DFT results

Hf2ON2 [#139], Hf self-interstitial; r²SCAN with HSE06 band edges (remark: further charges may be stable); transition level below conduction band (+1/0): 0.04 eV
tetragonal TaO2(100) grown on rhombohedral Al2O3(01-12), coincidence cell 2; r²SCAN+rVV10 (remark: this method failed a lab check: work of separation); work of separation: 1.69 J/m²
Na3Sc2AlSb3H3 [#146]; HSE06 (remark: doubtful: the cell is unstable against strain in DFT); shear modulus (Hill average): 9.48 GPa; Young's modulus (Hill average): 26.30 GPa; elastic constant C11: 62.56 GPa; elastic constant C12: 55.75 GPa; elastic constant C13: 14.97 GPa; elastic constant C33: 61.91 GPa
CoNi [#141]; r2SCAN; volume: 11 Å³ per atom